Calculated properties

LuNi4Ge [F-43m, no. 216] by optB88-vdW -> cell volume V (Z = 4) 324.8 Å³
NaMnTiBr6 [P312, no. 149] by r²SCAN+U+rVV10 -> unit-cell volume 251.0 Å³, number of atoms in the cell 9
V3Te4 [P63/m, no. 176] by PBE -> unit cell volume (14 atoms) 327.7 Å³
Sc3SiC [Cmcm, no. 63] by r2SCAN -> unit cell volume (20 atoms) 346.4 Å³
TlCu2SbS4 [P3121, no. 152] by HSE06 -> cell volume 558.0 Å³, number of atoms in the cell 24, volume per atom 23.25 Å³
Lu3O [P6322, no. 182] by SevenNet-l3i5 (machine-learned potential) -> unit cell volume (Z = 2) 159.1 Å³
HfZr7N8O4 [Imm2, no. 44] by MACE-MPA-0+D3(BJ) (machine-learned potential) -> unit cell volume 715.3 Å³, number of formula units Z 2
ScCuAl2 [C2/m, no. 12] by PET-MAD-S 1.6 (machine-learned potential) -> conventional cell volume (Z = 2) 129.0 Å³, volume per atom 16.13 Å³
SnSi3O8 [Cmmm, no. 65] by rigid-ion Morse (force field) -> unit cell volume 220.6 Å³, number of formula units Z 2, volume per atom 9.190 Å³
BaMgAgGa [R3m, no. 160] by PBEsol -> cell volume (hexagonal axes, 12 atoms) 328.4 Å³
PbCdSnSe3 [C2, no. 5] by HSE06 -> unit cell volume 319.8 Å³, number of formula units Z 2, volume per atom 26.65 Å³
MgCo2P2 [I4/mmm, no. 139] by vdW-DF3-opt2 -> unit cell volume (Z = 2) 126.7 Å³
Hf4C2AsS [P-6m2] by PBEsol -> conventional cell volume (Z = 1) 119.8 Å³, volume per atom 14.97 Å³
half-Heusler LuPtSb [F-43m] by r²SCAN+rVV10 -> volume of the unit cell (12 atoms) 270.4 Å³, volume per atom 22.53 Å³
SrMgAuSi2 [F222] by r²SCAN+SOC -> volume of the conventional unit cell (Z = 4) 407.0 Å³
BiSbSeS3 [C2/m] by r²SCAN+rVV10 -> volume of the conventional unit cell (Z = 4) 596.9 Å³, volume per atom 24.87 Å³
Ni6Co2Cu3Al [Immm, no. 71] by PBEsol -> volume of the unit cell 259.1 Å³, number of formula units Z 2
CrUO4 [Pbcn] by r²SCAN+U -> volume of the unit cell 294.0 Å³, number of formula units Z 4, volume per atom 12.25 Å³
ScGe2BiO6 [Amm2, no. 38] by r2SCAN -> volume of the unit cell 288.2 Å³, number of atoms in the cell 20, volume per atom 14.41 Å³
Cd2BeTe3 [Cmc21, no. 36] by r²SCAN+rVV10 -> volume of the unit cell 716.9 Å³, number of formula units Z 4, volume per atom 29.87 Å³
Hf4Se7S [Cm] by rVV10 -> unit-cell volume 618.0 Å³, number of atoms in the cell 24
double perovskite Sr2NiIrO6 [P21/c, no. 14] by r²SCAN+U -> cell volume V (20 atoms) 243.6 Å³, volume per atom 12.18 Å³
Ni2AlSi [Fm-3m, no. 225] by PBEsol -> volume of the conventional unit cell 178.6 Å³, number of formula units Z 4
LuNi4Pb [F-43m] by r2SCAN -> unit cell volume 342.7 Å³, number of formula units Z 4
YSc3O6 [Ia-3, no. 206] by HSEsol -> cell volume V (80 atoms) 983.2 Å³
Li4HF3 [Pm-3m] by HSE06 -> volume of the unit cell (8 atoms) 64.59 Å³
Ga7As4Sb3 [R3, no. 146] by HSE06 -> unit cell volume (hexagonal axes) 1062 Å³, number of formula units Z 3, volume per atom 25.28 Å³
YScIn2N4 [C2/m, no. 12] by r2SCAN -> unit-cell volume 205.0 Å³, number of formula units Z 2
CoNi5Al2 [I4/mmm, no. 139] by r²SCAN+rVV10 -> cell volume V 175.5 Å³, number of atoms in the cell 16, volume per atom 10.97 Å³
ordered Ge0.5Si0.5O2 [Pmmm, no. 47] by PBE -> unit cell volume 106.7 Å³, number of atoms in the cell 12
ZrRuNiSi2 [I-4m2, no. 119] by MACE-MPA-0 (machine-learned potential) -> cell volume V (Z = 2) 147.3 Å³
AlIn2As3 [Cmc21, no. 36] by PBEsol -> conventional cell volume 628.3 Å³, number of formula units Z 4